Calculations on tetragonal Pb2OF2 (space group P42/nmc) with r²SCAN yield a bulk over shear modulus of 1.82, a longitudinal sound speed of 2.67 km/s, a transverse sound speed of 1.51 km/s, a mean sound speed of 1.68 km/s, a Debye temperature of 186 K and a minimum lattice thermal conductivity of 0.44 W/(m K). With r2SCAN+U, we obtain for monoclinic MnSi2O5 (space group C2/c) a bulk over shear modulus of 2.22, a longitudinal sound speed of 7.91 km/s, a transverse sound speed of 4.19 km/s, a mean sound speed of 4.69 km/s, a Debye temperature of 654 K and a minimum lattice thermal conductivity of 2.0 W/(m K). With r2SCAN+rVV10, we obtain for elpasolite YLiCs2Cl6 (space group Fm-3m) a bulk over shear modulus of 1.80, a longitudinal sound speed of 3.67 km/s, a transverse sound speed of 2.07 km/s, a mean sound speed of 2.30 km/s, a Debye temperature of 226 K and a minimum lattice thermal conductivity of 0.47 W/(m K). Calculations on rhombohedral Sn4Ti6Zr (space group R-3m) with r²SCAN (remark: metallic, and in good metals electrons carry most of the heat) yield a bulk over shear modulus of 2.24, a longitudinal sound speed of 5.12 km/s, a transverse sound speed of 2.71 km/s, a mean sound speed of 3.03 km/s, a Debye temperature of 335 K and a minimum lattice thermal conductivity of 0.81 W/(m K). Calculations on monoclinic VYO3 (space group C2/c) with r2SCAN+U yield a bulk over shear modulus of 2.60, a longitudinal sound speed of 7.12 km/s, a transverse sound speed of 3.59 km/s, a mean sound speed of 4.02 km/s, a Debye temperature of 532 K and a minimum lattice thermal conductivity of 1.6 W/(m K). Calculations on tetragonal Zn3Pt12Mn (space group P4/mmm) with r²SCAN (remark: metallic, and in good metals electrons carry most of the heat) yield a bulk over shear modulus of 2.91, a longitudinal sound speed of 4.33 km/s, a transverse sound speed of 2.10 km/s, a mean sound speed of 2.36 km/s, a Debye temperature of 286 K and a minimum lattice thermal conductivity of 0.79 W/(m K). Calculations on Y2ZnGe2 (space group C2/m) with r²SCAN (remark: metallic, and in good metals electrons carry most of the heat) yield a bulk over shear modulus of 1.57, a longitudinal sound speed of 4.99 km/s, a transverse sound speed of 2.93 km/s, a mean sound speed of 3.24 km/s, a Debye temperature of 350 K and a minimum lattice thermal conductivity of 0.79 W/(m K). With r²SCAN, we obtain for TiAs2O7 (space group P21/c) a bulk over shear modulus of 0.84, a longitudinal sound speed of 4.65 km/s, a transverse sound speed of 3.15 km/s, a mean sound speed of 3.44 km/s, a Debye temperature of 427 K and a minimum lattice thermal conductivity of 1.1 W/(m K). Calculations on tetragonal V2Sc2Ge2C (space group I4/mmm) with r²SCAN (remark: metallic, and in good metals electrons carry most of the heat) yield a bulk over shear modulus of 1.46, a longitudinal sound speed of 6.64 km/s, a transverse sound speed of 3.97 km/s, a mean sound speed of 4.39 km/s, a Debye temperature of 521 K and a minimum lattice thermal conductivity of 1.3 W/(m K). With r²SCAN, we obtain for tetragonal Ni4CaP2 (space group P42/mnm) (remark: metallic, and in good metals electrons carry most of the heat) a bulk over shear modulus of 2.00, a longitudinal sound speed of 6.58 km/s, a transverse sound speed of 3.60 km/s, a mean sound speed of 4.02 km/s, a Debye temperature of 512 K and a minimum lattice thermal conductivity of 1.4 W/(m K). Calculations on tetragonal Ru4TaTi3 (space group I4/mmm) with r²SCAN (remark: metallic, and in good metals electrons carry most of the heat) yield a bulk over shear modulus of 2.03, a longitudinal sound speed of 6.25 km/s, a transverse sound speed of 3.41 km/s, a mean sound speed of 3.80 km/s, a Debye temperature of 462 K and a minimum lattice thermal conductivity of 1.2 W/(m K). With r2SCAN+rVV10, we obtain for monoclinic InSb3Se6 (space group P21/m) a bulk over shear modulus of 1.61, a longitudinal sound speed of 2.93 km/s, a transverse sound speed of 1.71 km/s, a mean sound speed of 1.90 km/s, a Debye temperature of 187 K and a minimum lattice thermal conductivity of 0.39 W/(m K). With r²SCAN, we obtain for LiIrB (space group Fddd) (remark: metallic, and in good metals electrons carry most of the heat) a bulk over shear modulus of 2.32, a longitudinal sound speed of 5.37 km/s, a transverse sound speed of 2.81 km/s, a mean sound speed of 3.14 km/s, a Debye temperature of 406 K and a minimum lattice thermal conductivity of 1.1 W/(m K). With r²SCAN, we obtain for tetragonal Ag3HfSc4 (space group P4/mmm) (remark: metallic, and in good metals electrons carry most of the heat) a bulk over shear modulus of 2.43, a longitudinal sound speed of 4.38 km/s, a transverse sound speed of 2.26 km/s, a mean sound speed of 2.53 km/s, a Debye temperature of 274 K and a minimum lattice thermal conductivity of 0.66 W/(m K). With r2SCAN+rVV10, we obtain for hexagonal BaLiSb (space group P63/mmc) a bulk over shear modulus of 1.28, a longitudinal sound speed of 3.84 km/s, a transverse sound speed of 2.37 km/s, a mean sound speed of 2.62 km/s, a Debye temperature of 246 K and a minimum lattice thermal conductivity of 0.48 W/(m K). With r²SCAN, we obtain for tetragonal Pd4BaSi4 (space group I4/m) (remark: metallic, and in good metals electrons carry most of the heat) a bulk over shear modulus of 2.80, a longitudinal sound speed of 5.00 km/s, a transverse sound speed of 2.46 km/s, a mean sound speed of 2.76 km/s, a Debye temperature of 312 K and a minimum lattice thermal conductivity of 0.79 W/(m K). Calculations on rhombohedral Al3PtPd3Si (space group R3) with r²SCAN (remark: metallic, and in good metals electrons carry most of the heat) yield a bulk over shear modulus of 2.47, a longitudinal sound speed of 5.52 km/s, a transverse sound speed of 2.83 km/s, a mean sound speed of 3.17 km/s, a Debye temperature of 390 K and a minimum lattice thermal conductivity of 1.1 W/(m K). With r²SCAN, we obtain for orthorhombic Sn2Al2S5 (space group Pna21) a bulk over shear modulus of 1.60, a longitudinal sound speed of 3.75 km/s, a transverse sound speed of 2.19 km/s, a mean sound speed of 2.43 km/s, a Debye temperature of 250 K and a minimum lattice thermal conductivity of 0.54 W/(m K). With r²SCAN, we obtain for tetragonal ZnMg2AsN (space group P4/mmm) a bulk over shear modulus of 1.51, a longitudinal sound speed of 6.43 km/s, a transverse sound speed of 3.82 km/s, a mean sound speed of 4.23 km/s, a Debye temperature of 516 K and a minimum lattice thermal conductivity of 1.3 W/(m K). With r²SCAN, we obtain for tetragonal Al21Pt8 (space group I41/a) (remark: metallic, and in good metals electrons carry most of the heat) a bulk over shear modulus of 2.06, a longitudinal sound speed of 5.54 km/s, a transverse sound speed of 3.01 km/s, a mean sound speed of 3.36 km/s, a Debye temperature of 401 K and a minimum lattice thermal conductivity of 1.0 W/(m K). Calculations on Hf2TiIrAu2Al3 (space group Amm2) with r²SCAN (remark: metallic, and in good metals electrons carry most of the heat) yield a bulk over shear modulus of 2.19, a longitudinal sound speed of 4.72 km/s, a transverse sound speed of 2.51 km/s, a mean sound speed of 2.81 km/s, a Debye temperature of 323 K and a minimum lattice thermal conductivity of 0.81 W/(m K). Calculations on orthorhombic PdZr3S (space group Cmcm) with r²SCAN (remark: metallic, and in good metals electrons carry most of the heat) yield a bulk over shear modulus of 2.68, a longitudinal sound speed of 5.41 km/s, a transverse sound speed of 2.70 km/s, a mean sound speed of 3.03 km/s, a Debye temperature of 334 K and a minimum lattice thermal conductivity of 0.82 W/(m K). With r²SCAN, we obtain for CsRb2SiF7 (space group P4/mbm) a bulk over shear modulus of 1.97, a longitudinal sound speed of 3.55 km/s, a transverse sound speed of 1.96 km/s, a mean sound speed of 2.18 km/s, a Debye temperature of 251 K and a minimum lattice thermal conductivity of 0.62 W/(m K). With r2SCAN+rVV10, we obtain for triclinic C7H14N4O5S (space group P1) a bulk over shear modulus of 2.30, a longitudinal sound speed of 4.81 km/s, a transverse sound speed of 2.53 km/s, a mean sound speed of 2.83 km/s, a Debye temperature of 415 K and a minimum lattice thermal conductivity of 1.3 W/(m K). Calculations on tetragonal Ni2YbP2 (space group I4/mmm) with r²SCAN (remark: metallic, and in good metals electrons carry most of the heat) yield a bulk over shear modulus of 1.71, a longitudinal sound speed of 5.46 km/s, a transverse sound speed of 3.13 km/s, a mean sound speed of 3.48 km/s, a Debye temperature of 433 K and a minimum lattice thermal conductivity of 1.1 W/(m K). Calculations on hexagonal LaSiB (space group P-6m2) with r²SCAN (remark: metallic, and in good metals electrons carry most of the heat) yield a bulk over shear modulus of 1.15, a longitudinal sound speed of 6.64 km/s, a transverse sound speed of 4.21 km/s, a mean sound speed of 4.64 km/s, a Debye temperature of 532 K and a minimum lattice thermal conductivity of 1.2 W/(m K). With r²SCAN, we obtain for orthorhombic Ir2RuCr (space group Pmm2) (remark: metallic, and in good metals electrons carry most of the heat) a bulk over shear modulus of 1.56, a longitudinal sound speed of 5.73 km/s, a transverse sound speed of 3.37 km/s, a mean sound speed of 3.74 km/s, a Debye temperature of 466 K and a minimum lattice thermal conductivity of 1.2 W/(m K). Calculations on tetragonal InZnLa2 (space group P4/mmm) with r²SCAN (remark: metallic, and in good metals electrons carry most of the heat) yield a bulk over shear modulus of 2.04, a longitudinal sound speed of 3.49 km/s, a transverse sound speed of 1.90 km/s, a mean sound speed of 2.12 km/s, a Debye temperature of 206 K and a minimum lattice thermal conductivity of 0.43 W/(m K). Calculations on monoclinic La4SiAsSe2 (space group P2/m) with r2SCAN+rVV10 (remark: metallic, and in good metals electrons carry most of the heat) yield a bulk over shear modulus of 1.70, a longitudinal sound speed of 4.60 km/s, a transverse sound speed of 2.64 km/s, a mean sound speed of 2.93 km/s, a Debye temperature of 283 K and a minimum lattice thermal conductivity of 0.58 W/(m K). Calculations on tetragonal InIrSr2N (space group P4/mmm) with r²SCAN (remark: metallic, and in good metals electrons carry most of the heat) yield a bulk over shear modulus of 2.96, a longitudinal sound speed of 3.75 km/s, a transverse sound speed of 1.81 km/s, a mean sound speed of 2.03 km/s, a Debye temperature of 212 K and a minimum lattice thermal conductivity of 0.50 W/(m K). With r2SCAN+rVV10, we obtain for cubic Bi4Rh (space group Ia-3d) (remark: metallic, and in good metals electrons carry most of the heat) a bulk over shear modulus of 3.06, a longitudinal sound speed of 2.46 km/s, a transverse sound speed of 1.17 km/s, a mean sound speed of 1.32 km/s, a Debye temperature of 129 K and a minimum lattice thermal conductivity of 0.29 W/(m K). Calculations on tetragonal ZnCoSc2 (space group P4/mmm) with r²SCAN (remark: metallic, and in good metals electrons carry most of the heat) yield a bulk over shear modulus of 1.66, a longitudinal sound speed of 5.53 km/s, a transverse sound speed of 3.19 km/s, a mean sound speed of 3.55 km/s, a Debye temperature of 409 K and a minimum lattice thermal conductivity of 1.0 W/(m K).